r²SCAN with HSE06 band edges gives interstitial H in Zn4B6O13 (I-43m) (in the growth that favours it most) a formation energy at the VBM for charge state +1 of -1.64 eV, a formation energy at the VBM for charge state 0 of 3.16 eV and a formation energy at the VBM for charge state -1 of 6.51 eV. r²SCAN+rVV10 with HSE06 band edges gives an Al atom occupying a Ti lattice site in TiBa₃S₅ (I4/mcm) (in the growth environment that most promotes this defect) (remark: further charges may be stable) a formation energy at the VBM for charge state +1 of 1.30 eV, a formation energy at the VBM for charge state 0 of 0.55 eV and a formation energy at the VBM for charge state -1 of 0.78 eV.